compound  symmetry  system  functional  remark  result
MgNa₄Se₆Si₂  C2  -  r²SCAN  -  Froehlich coupling parameter of the electron polaron 2.40; polaronic binding energy of a conduction electron 70 meV; conduction-band polaron mass 1.5 m₀; Frohlich coupling strength for holes 3.38; hole polaron stabilization energy 99 meV
Ba2GeP2  P21/c  Ba vacancy, site 4e at 0.48 0.66 0.1, in the growth that favours it most  r2SCAN+rVV10 with HSE06 band edges  -  defect formation energy at mid-gap 1.63 eV
R3m Ga3PO7(11-20) on F-43m CdTe(110)  -  -  r2SCAN+rVV10  -  W_sep 0.922 J/m^2; shortest distance across the interface 2.10 Å; dipole-induced potential shift at the interface 0.390 eV
CoGaZr  P6̄2m  isolated V solute atom  r²SCAN  it replaces Ga; with a chemical potential of -0.96 eV for the replaced atom  heat of solution ΔH_sol from the pure element 0.21 eV
BaSe₃  P4̄2₁m  electron carriers  r2SCAN + spin-orbit coupling  -  thermoelectric power at 300 K and a carrier density of 1e+18 cm⁻³ -479 uV/K; thermoelectric power at 300 K and a carrier density of 1e+19 cm⁻³ -285 uV/K; thermoelectric power at 300 K and a carrier density of 1e+20 cm⁻³ -123 uV/K; thermoelectric power at 300 K and a carrier density of 1e+21 cm⁻³ -67 uV/K
O₂V  C2/m  -  r²SCAN  -  net spin moment 0.33 μ_B/atom
O₄RuTi(100) surface  Cmmm  O termination above TiRuO₂  r²SCAN  -  E_surf 1.13 J/m^2
At₂Mg  P3̄m1  -  DD-RSH-CAM  -  calculated band gap Eg 3.82 eV